Simulation summary

Crystal & Symmetry & Functional & Number of electrons in occupied 2p states per C atom & VBM-referenced center of mass of the occupied C 2p partial DOS [eV] & Number of electrons in occupied 3p states per P atom & VBM-referenced center of mass of the occupied P 3p partial DOS [eV] & Number of electrons in occupied 2p states per O atom & VBM-referenced center of mass of the occupied O 2p partial DOS [eV] \\
\hline
C12H34N2Nd2O26P4 & P-1 & r2SCAN+rVV10 & 2.7 & -4.86 & 1.3 & -5.07 & 4.9 & -3.02 \\